Simulation summary

BiTeCl on TiNBr by HSE06 with r2SCAN's spin-orbit shift => theoretical energy gap of TiNBr 1.60 eV, theoretical energy gap of BiTeCl 1.54 eV
PtSe2/SnS bilayer by HSE06 with r2SCAN's spin-orbit shift => theoretical energy gap of SnS 2.13 eV, theoretical energy gap of PtSe2 1.74 eV
HfSe2/W0.75Mo0.25Te2 bilayer by HSE06 with r2SCAN's spin-orbit shift (remark: unreliable, as it has next to no gap) => theoretical energy gap of W0.75Mo0.25Te2 1.22 eV, theoretical energy gap of HfSe2 1.13 eV